First-principles data

| Compound | Theory | Remark | Result |
|---|---|---|---|
| R-3m TlBiS2(10-14) on F-43m TiPtGe(110) | r²SCAN+rVV10 | - | ideal work of separation (W_sep) 1.76 J m⁻²; shortest nearest-neighbour distance across the interface 2.29 angstrom; interface dipole barrier 0.16 eV |
| cubic NiAl(110)/tetragonal ZnP₂(001) stack | r²SCAN+rVV10 | this method failed a lab check: work of separation | ideal work of separation (W_sep) 1.41 J m⁻² |
| hexagonal CaP(101̄0)/cubic Cu₃VSe₄(110) stack | r²SCAN+rVV10 | - | ideal work of separation (W_sep) 1.52 J m⁻²; shortest nearest-neighbour distance across the interface 2.19 angstrom; interface dipole barrier -1.84 eV |
| cubic TiIr₃(110)/cubic LaAlO₃(110) stack | r²SCAN+rVV10 | this method failed a lab check: work of separation | ideal work of separation (W_sep) 2.41 J m⁻² |